| Compound | Symmetry | System | Method | Remark | Result |
|---|---|---|---|---|---|
| Ti-Pd-Zn compound TiPd4Zn3 | I4/mmm | - | r2SCAN meta-GGA | - | optical absorption per unit volume of a small spherical particle in water between 400 and 700 nm 10 μm²/μm³; optical absorption per unit volume of a small spherical particle in water between 700 and 1350 nm 3.6 μm²/μm³ |
| cesium silver tin chloride (Cs2AgSnCl6) | I4/mmm | - | r2SCAN+rVV10 | - | average interband dielectric loss factor ε″ over the 800–2500 nm band 0.00 |
| PrCrGe3 | P63/mmc | - | r2SCAN meta-GGA | - | magnitude of CQ(Ge) 9.75 MHz; highest-frequency Ge NQR line 1.62 MHz |
| Pr4Si3S12 | R3c | - | r2SCAN meta-GGA | - | Bader volume averaged over Pr sites 19.7 Å3; Bader volume averaged over Si sites 5.5 Å3; Bader volume averaged over S sites 28.0 Å3 |
| rubidium silver iron fluoride (RbAgFeF6) | P-421m | couplings: orders-hse06, transition: Néel, kelvin: 300 | UppASD on a fit to orders in HSE06 | - | linewidth of the highest-frequency magnons at room temperature 7.8 THz; Néel temperature used in the spin-dynamics simulation 347 K |
| Ce-Co-Ga compound CeCoGa | C2/m | - | r2SCAN meta-GGA | metallic, and in good metals electrons carry most of the heat | bulk/shear modulus ratio 1.90; P-wave velocity VP 4.35 km/s; transverse acoustic velocity 2.42 km/s; Debye velocity 2.69 km/s; θD 305 K; κ_min 0.74 W m-1 K-1 |
| Ba-Ag-In-Bi compound BaAgInBi2 | I-4m2 | - | HSE06 hybrid DFT | - | calculated band gap Eg 0.00 eV |
| BeAl2SiN4 | I-42m | electrons as charge carriers | HSE06 + SOC | - | 300 K Seebeck coefficient when doped to 1e+18 carriers per cubic centimeter -368 μV K⁻¹; 300 K Seebeck coefficient when doped to 1e+19 carriers per cubic centimeter -181 μV K⁻¹; 300 K Seebeck coefficient when doped to 1e+20 carriers per cubic centimeter -72 μV K⁻¹ |
| Ga3AsTeSe2 | Cm | - | r2SCAN+rVV10 | - | avg. Bader charge (Ga) 0.86 e; avg. Bader charge (As) -0.74 e; avg. Bader charge (Te) -0.40 e; avg. Bader charge (Se) -0.72 e |
| Ra2NiPoO6 | R-3m | - | r2SCAN meta-GGA | - | TN 50 K; mean-field ordering temperature 145 K; Weiss constant θ -283 K; magnon bandwidth 62 meV; spin-wave velocity vsw (maximum) 32 km/s; min. magnon speed 6.3 km/s |
| La-Ni-Al compound LaNi2Al5 | Immm | - | r2SCAN meta-GGA | - | Al 3p orbital occupancy per atom 2.2; EF-referenced center of mass of the occupied Al 3p partial DOS -3.50 eV |
| LaSb5O12 | R-3m | (10-14)-oriented surface, outermost layer half a layer of Sb, subsurface SbO, from the bulk band edges | HSE06 hybrid DFT | - | surface EA 2.67 eV |
| wurtzite AlN | P63mc | Ca on Al's site next to a vacancy of Al | PBE0 | Ca_Al–v_Al(+2) can rearrange into a lower defect; the host may rearrange around Ca_Al–v_Al(+2); Ca_Al–v_Al(+1) can rearrange into a lower defect; the host may rearrange around Ca_Al–v_Al(+1); Ca_Al–v_Al can rearrange into a lower defect | (+/2+) defect level above the top of the valence band 1.07 eV |
| lanthanum platinum telluride (La4PtTe3) | Cmmm | - | HSE06 hybrid DFT | - | calculated band gap Eg 0.00 eV |
| IrSbAs | P21/c | mobile holes (h⁺) | r2SCAN + SOC | The undoped crystal's own electrons and holes change the coefficient by 10 μV/K or more up to 10¹⁸ per cm³ at 900 K, and the second set's often at heavier doping and lower temperature too. Those values hang on the gap, and on giving electrons and holes the same relaxation time. r2SCAN usually makes a gap too narrow. HSE06 gives these bands a gap of 1.22 eV | 300 K Seebeck coefficient when doped to 1e+18 carriers per cubic centimeter 538 μV K⁻¹; 300 K Seebeck coefficient when doped to 1e+19 carriers per cubic centimeter 342 μV K⁻¹; 300 K Seebeck coefficient when doped to 1e+20 carriers per cubic centimeter 168 μV K⁻¹; 300 K Seebeck coefficient when doped to 1e+21 carriers per cubic centimeter 58 μV K⁻¹ |
| hafnium selenide (Hf3Se2) | I4/mmm | atomically thin sheet, 1 ML | optB88-vdW | - | cleavage energy Ecl 0.53 J/m2 |
| Ba5Bi2OTe | P4/mmm | electrons as charge carriers | r2SCAN + SOC | The undoped crystal's own electrons and holes change the coefficient by 10 μV/K or more up to 10¹⁹ per cm³ at 600 K and up to 10¹⁹ at 900 K, and the second set's often at heavier doping and lower temperature too. Those values, of which some even have their sign reversed, hang on the gap, and on giving electrons and holes the same relaxation time. r2SCAN usually makes a gap too narrow | maximum PF/τ at room temperature with a Seebeck coefficient of at least 100 μV/K in magnitude 2.3 ×10¹⁰ W/(m K² s); maximum PF/τ at 600 K with a Seebeck coefficient of at least 100 μV/K in magnitude 19 ×10¹⁰ W/(m K² s) |
| C | Fd-3m | vacancy of C next to interstitial H | HSE06 hybrid DFT | shallow levels aren't counted | highest stable q 1 e |
| Y2ZrGeTe6 | Fdd2 | - | r2SCAN+rVV10 | - | ρ 5.60 g/cc |
| barium platinum selenide (Ba2PtSe) | P4/mmm | - | r2SCAN+rVV10 | - | C11 67.7 GPa; C12 41.4 GPa; C13 14.0 GPa; C33 94.7 GPa; C44 14.6 GPa; C66 39.6 GPa |
| AlSiCN | P3m1 | - | r2SCAN meta-GGA | - | no 2.316; refractive index for light polarized along the c axis 2.311 |
| neodymium aluminum silicide (Nd2Al3Si) | P6/mmm | - | r2SCAN meta-GGA | - | bulk modulus B 77 GPa |
| Mg2Al3MoS8 | R-3m | - | r2SCAN meta-GGA | - | energy above the convex hull 61 meV/atom; cohesive energy 4.38 eV per atom; ρ 2.97 g/cc |
| Tl5Te2Cl | I4/mcm | - | r2SCAN+rVV10 | - | modulus of rigidity 11.9 GPa; elastic modulus 31.1 GPa; Poisson's ratio ν 0.30; ρ 8.51 g/cc; K 26.4 GPa; universal elastic anisotropy index 0.04 |
| Au-Cu compound AuCu5 | P21/m | constrained to the AuZn5 lattice | r2SCAN meta-GGA | - | electronic DOS in a window of about ±0.4 eV centered on the Fermi energy 0.316 states/eV per atom |
| KCd(CO3)F | P-6c2 | holes | HSE06 + SOC | The holes are so heavy that they may hop rather than move in bands, which the calculation assumes | 300 K Seebeck coefficient when doped to 1e+18 carriers per cubic centimeter 830 μV K⁻¹; 300 K Seebeck coefficient when doped to 1e+19 carriers per cubic centimeter 632 μV K⁻¹; 300 K Seebeck coefficient when doped to 1e+20 carriers per cubic centimeter 433 μV K⁻¹; 300 K Seebeck coefficient when doped to 1e+21 carriers per cubic centimeter 232 μV K⁻¹ |
| magnesium zinc nitride (Mg5ZnN4) | Pmmn | mobile holes (h⁺) | r2SCAN + SOC | - | 600 K Seebeck coefficient when doped to 1e+18 carriers per cubic centimeter 739 μV K⁻¹; 600 K Seebeck coefficient when doped to 1e+19 carriers per cubic centimeter 541 μV K⁻¹; 600 K Seebeck coefficient when doped to 1e+20 carriers per cubic centimeter 343 μV K⁻¹; 600 K Seebeck coefficient when doped to 1e+21 carriers per cubic centimeter 150 μV K⁻¹ |
| PdSeO3 | P21/m | - | r2SCAN+rVV10 | - | bulk modulus B 30 GPa |
| Sc2Rh3Au3 | Pmmm | - | r2SCAN meta-GGA | - | unscreened free-carrier plasma energy ħω_p 3.94 eV; smallest principal value of unscreened ħω_p 3.54 eV; lowest bulk plasmon energy 10.99 eV; solar absorptance of an opaque sample 42 %; daylight transmission at 10 nm thickness 12 %; bandwidth of hyperbolic dispersion 0.00 eV |
| AgAsS | Pnma | (001)-oriented surface, 14.8 Å thick | HISS | - | work function 5.13 eV |
| double perovskite Tb2NiMnO6 | - | T = 600 K | r2SCAN+U | - | force from third-order IFCs as % of that from second-order IFCs at classical thermal displacements 20; percentage contribution of four-phonon processes to the scattering of heat-carrying phonons 10; Wigner coherence term as a percentage of total κL 15 |
| cesium tantalum selenide (Cs3TaSe4) | I-42m | - | MACE-MPA-0 (machine-learned potential) | - | E_form -1.08 eV per atom |